Compound, Space group, Case, Theory, Remark, Result
ScAu2Si, Cmcm, -, r2SCAN, -, Im ε_inter at ħω = 3 eV 17; Im ε_inter at ħω = 5 eV 9.1
RhCu3Ga3, P63/m, -, r2SCAN, -, L* 76; a* 5; CIELAB b* -2; metric chroma C*_ab 5
triclinic C9H5N, "P-1, No. 2", external pressure of 0.5 GPa, rVV10, doubtful: the cell isn't fully relaxed, hole effective mass (harmonic mean over directions) 2.622 m_e
orthorhombic TlAgUTe3, "Cmcm, No. 63", -, r2SCAN+rVV10, -, abs(m_spin) on U (SOC) 2.10 Bohr magnetons
triclinic VOF2, "P1, No. 1", -, r2SCAN+U, -, valence-band separation E_v1 − E_v2 within the VBM spin channel 0.04 eV
anosovite-type Ta3N5, -, "(010) biaxial strain, ε = +0.75%", MS2, -, calculated energy gap 1.26 eV
triclinic TlHg2InCl4, "P1, No. 1", -, r2SCAN+rVV10, -, E above hull 110 meV atom⁻¹; cohesive energy per atom 2.41 eV per atom; density 6.10 g cm⁻³; E_form (SOC) -0.905 eV per atom
cubic K2CaVCl6, "Fm-3m, No. 225", -, r2SCAN+U+rVV10, -, total magnetic moment per atom 0.00 μ_B/atom
trigonal Li2H6PtO6, "P-3, No. 147", "(0001) biaxial strain, ε = -2.25%", rVV10, -, lowest zone-center optical phonon frequency (negative if imaginary) 165.5 cm^-1
hexagonal Fe3Pt, "P6_3/mmc, No. 194", -, PET-OMat-S (machine-learned potential), -, formation energy from the elements -0.07 eV per atom
tetragonal Cu4MnSe4(001) slab, "I-42m, No. 121", slab thickness = 22.2 Å, PBEsol, -, WF 4.36 eV
monoclinic Ca2Rh2Bi, "C2/c, No. 15", -, r2SCAN, -, calcium 3d density of states at the Fermi energy per eV per calcium atom 0.12; rhodium 4d density of states at the Fermi energy per eV per rhodium atom 0.36; bismuth 6s density of states at the Fermi energy per eV per bismuth atom 0.026; bismuth 6p density of states at the Fermi energy per eV per bismuth atom 0.24
cubic Ga27AsN26, "F-43m, No. 216", H_{i} defect, "r2SCAN, against HSE06's band edges", -, donor depth below E_c 0.35 eV; energy of the defect's acceptor level (E_VBM = 0) 1.83 eV; deepest defect level measured from the nearest band edge 0.35 eV; formation energy of interstitial H⁺ with the Fermi level at the valence band maximum 0.61 eV
tetragonal GdMoO4(101) slab, "I4_1/amd, No. 141", Gd termination above 2 O, r2SCAN+U, -, outward relaxation of surface Gd atoms relative to the slab center -0.42 angstrom
tetragonal Cu2HgSnTe4, "I-42m, No. 121", "Lu_{Sn} defect, sublattice concentration 1/4", HSE06, -, substitution energy -1.65 eV
Ba2Ag4In3Sn, P-4m2, -, r2SCAN, -, volume-normalised absorption cross-section of a small spherical particle in water over 400–700 nm 30 μm²/μm³; volume-normalised absorption cross-section of a small spherical particle in water over 700–1350 nm 4.8 μm²/μm³